First-principles data

crystal	space group	case	theory	remark	result
LiSr2AgO4	P4/mmm	-	evGW@r2SCAN	-	calculated E_gap 3.21 eV
intermetallic Er6MnBi2	P-62m, hexagonal	-	r2SCAN+rVV10	-	Mn local moment (4f moments not included) -3.61 μB
tantalum telluride Ta5Te8	C2/m, monoclinic	-	r2SCAN+rVV10	-	formation energy -0.37 eV/atom
lanthanum platinum gallium silicide LaPtGaSi	Cmcm, orthorhombic	-	DFT (r2SCAN)	-	number of 4s electrons per gallium atom in filled states 1.1; centroid of the occupied Ga 4s PDOS (EF = 0) -6.46 eV; number of 4p electrons per gallium atom in filled states 2.2; centroid of the occupied Ga 4p PDOS (EF = 0) -2.21 eV; number of 3p electrons per silicon atom in filled states 2.7; centroid of the occupied Si 3p PDOS (EF = 0) -3.89 eV
face-centered cubic Pt(111) contact to orthorhombic P2O5(100)	-	-	r2SCAN+rVV10 with HSE06 band edges	this method failed a lab check: a barrier's change between two metals on one substrate	Schottky barrier to the conduction band 1.91 eV; Schottky barrier to the valence band 5.70 eV
CuAlSnSe4	I-4	-	r2SCAN and r2SCAN+rVV10	signs depend on the cell's orientation	purely electronic Pockels coefficient r41 -4.60 pm/V; purely electronic Pockels coefficient r63 -4.88 pm/V; purely electronic Pockels coefficient r51 -1.32 pm/V; purely electronic Pockels coefficient r13 -1.40 pm/V
Rb4H3Cl	Pm-3m, cubic	-	DFT (PBEsol)	-	harmonic mean of the directional hole effective masses 1.113 m_e; GH 8.69 GPa; modulus of elasticity (Hill average) 21.61 GPa; max. Γ phonon freq. (computed cell) 479.1 cm⁻¹; ΔE_mix vs. Fm-3m RbCl and Fm-3m RbH 26.63 meV per atom; ν_VRH 0.243
LaSi3As5	P1, triclinic	-	r2SCAN+rVV10	-	ρ_calc 4.62 g/cm³; decomposition energy (negative if stable) 113 meV per atom; cohesive energy (E_coh) 4.16 eV/atom
Na2GeBr4	Cmmm	on the lattice of Na2SnBr4	DFT (PBEsol)	-	wavenumber of the lowest-lying optical phonon at the Brillouin zone centre (negative if imaginary) -49.43 cm⁻¹; relative permittivity εr (electronic contribution, averaged over directions) 3.642; orientationally averaged refractive index in the long-wavelength limit 1.909
amorphous Si45N39C16 at 2.666 g/cm³	-	-	r2SCAN+rVV10	a learned potential made the glass	harmonic lattice specific heat CV at 500 K 0.990 J/g·K; harmonic lattice specific heat CV at 600 K 1.06 J/g·K
intermetallic Sr2Al3Sn	R-3m, rhombohedral	-	DFT (PBEsol)	-	wavenumber of the lowest-lying optical phonon at the Brillouin zone centre (negative if imaginary) 97.99 cm⁻¹; phonon-limited basal-plane resistivity at 300 K 27.14 μΩ cm; phonon-limited electrical resistivity ρc at 300 K 24.62 μΩ cm; λe-ph 0.512; electron mean free path (EMFP) at 300 K 6.962 nm
zinc manganese tantalum oxide ZnMnTa2O8	C2, monoclinic	-	r2SCAN+U	-	effective mass of holes at an angle of 29° to [10−1] 4.6 m_e; mh at 33° to the (100) plane normal 5.5 m_e; effective hole mass parallel to b 7.8 m_e
sodium palladium sulfide Na2PdS2	Cmc21, orthorhombic	at T = 300 K	DFT (r2SCAN)	-	lattice thermal conductivity 2.5 W m⁻¹ K⁻¹; κL (isotopically pure) 2.6 W m⁻¹ K⁻¹; polycrystalline lattice thermal conductivity (100 nm grain size) 2.1 W m⁻¹ K⁻¹; thermal diffusivity due to phonons 1.3 mm²/s; CV per unit volume 1.93 MJ/(m³ K); anharmonic phonon line width in % of frequency (heat-capacity-weighted average) 3.4
niobium nickel arsenide NbNiAs	Pnma, orthorhombic	-	DFT (r2SCAN)	-	B0 201 GPa
N3SO2F	Cc, monoclinic	-	r2SCAN+rVV10	-	formation energy -0.50 eV/atom
La4Ni6Au2SiGe7	I-42m	-1% biaxial strain in the (001) plane	DFT (r2SCAN)	-	cell parameter a 5.936 Å; lattice parameter c 20.01 Å; ρ_calc 8.659 g/cm³; mean nearest-neighbor separation 2.576 Å; shortest center-to-vertex distance in the Au coordination polyhedron 2.548 Å; longest Au bond length in the first coordination shell 2.549 Å